First-principles data

Ca2LaRuO6 (Pc, No. 7); r2SCAN; maximum sphere-projected spin moment: 1.60 μB; altermagnetic stabilisation energy, min E_other − min E_AM: -0.6 meV per magnetic atom
SrCuNi2F8 (Cmmm, No. 65); r²SCAN+U; maximum sphere-projected spin moment: 1.75 μB